Calculated properties

With r2SCAN+rVV10, we obtain for C16H12BF4FeNO2 (space group P-1) a n(F 2p) per atom summed over filled states of 5.6 and a normalized first moment of the occupied F 2p projected density of states about the VBM of -3.88 eV.
Calculations on intermetallic Ba<sub>3</sub>Pd<sub>8</sub>Au (space group #160) with r²SCAN yield a n(Ba 5p) per atom summed over filled states of 5.9, a centre of gravity of the occupied Ba 5p states with respect to the Fermi energy of -13.03 eV, a n(Pd 4d) per atom summed over filled states of 9.5, a centre of gravity of the occupied Pd 4d states with respect to the Fermi energy of -2.22 eV, a n(Au 5d) per atom summed over filled states of 9.8 and a centre of gravity of the occupied Au 5d states with respect to the Fermi energy of -3.59 eV.
With r²SCAN, we obtain for intermetallic Sr<sub>2</sub>RhAg<sub>2</sub> (space group #12) a n(Rh 4d) per atom summed over filled states of 9.0, a centre of gravity of the occupied Rh 4d states with respect to the Fermi energy of -1.35 eV, a n(Ag 4d) per atom summed over filled states of 9.9 and a centre of gravity of the occupied Ag 4d states with respect to the Fermi energy of -4.83 eV.
With r²SCAN, we obtain for Ce2PuSb2N2 (space group C2/m) a n(N 2p) per atom summed over filled states of 3.7 and a normalized first moment of the occupied N 2p projected density of states about the VBM of -2.93 eV.
With r2SCAN+rVV10, we obtain for intermetallic SrMgBi<sub>2</sub> (space group #129) a n(Bi 6s) per atom summed over filled states of 1.8, a centre of gravity of the occupied Bi 6s states with respect to the Fermi energy of -10.82 eV, a n(Bi 6p) per atom summed over filled states of 4.3 and a centre of gravity of the occupied Bi 6p states with respect to the Fermi energy of -2.30 eV.
With r²SCAN, we obtain for intermetallic LaCuSn (space group #216) a n(La 5d) per atom summed over filled states of 2.3, a centre of gravity of the occupied La 5d states with respect to the Fermi energy of -2.09 eV, a n(La 4f) per atom summed over filled states of 0.2, a centre of gravity of the occupied La 4f states with respect to the Fermi energy of -1.72 eV, a n(Cu 3d) per atom summed over filled states of 9.7 and a centre of gravity of the occupied Cu 3d states with respect to the Fermi energy of -3.10 eV.
With r2SCAN+rVV10, we obtain for copper chromium telluride (CuCrTe<sub>4</sub>) (space group #10) a n(Cu 3d) per atom summed over filled states of 9.7, a centre of gravity of the occupied Cu 3d states with respect to the Fermi energy of -3.65 eV, a n(Cr 3d) per atom summed over filled states of 4.9, a centre of gravity of the occupied Cr 3d states with respect to the Fermi energy of -2.53 eV, a n(Te 5s) per atom summed over filled states of 1.9 and a centre of gravity of the occupied Te 5s states with respect to the Fermi energy of -11.68 eV.
With r²SCAN, we obtain for intermetallic LaPt<sub>2</sub>CuAl (space group #119) a n(Cu 3d) per atom summed over filled states of 9.7, a centre of gravity of the occupied Cu 3d states with respect to the Fermi energy of -2.71 eV, a n(Al 3p) per atom summed over filled states of 2.1 and a centre of gravity of the occupied Al 3p states with respect to the Fermi energy of -3.75 eV.